Computed values

| formula | space group | functional | remark | E_f [eV atom⁻¹] | experiment |
|---|---|---|---|---|---|
| tetragonal Cu2AuBiSe4 | #121 | r2SCAN meta-GGA | - | -0.14 | - |
| orthorhombic Cs2Hg3S4 | #72 | DFT-LDA | - | -0.65 | - |
| orthorhombic YPd | #63 | r2SCAN meta-GGA | - | -0.95 | YPd (phase not stated): formation enthalpy = -190 kJ/mol (298 K, high temperature calorimetry) |
| rhombohedral Ac2GeBr2 | #166 | r2SCAN+rVV10 | - | -1.71 | - |
| rhombohedral SrSc2MgAu4 | #166 | r2SCAN meta-GGA | - | -0.74 | - |
| cubic Ba2FeBiO6 | #225 | r2SCAN meta-GGA | not the ground state | -2.08 | - |
| triclinic NaYbP2S6 | #2 | MS2 | - | -0.93 | - |
| monoclinic MgPd2In6 | #12 | r2SCAN meta-GGA | - | -0.35 | - |
| monoclinic GaRhO4 | #14 | r2SCAN meta-GGA | - | -1.25 | - |
| triclinic AuVSe3 | #2 | r2SCAN+rVV10 | - | -0.45 | - |
| tetragonal AcS2 | #100 | r2SCAN meta-GGA | - | -2.17 | - |
| orthorhombic Sr2Si5N8 | #31 | LAK | - | -1.31 | - |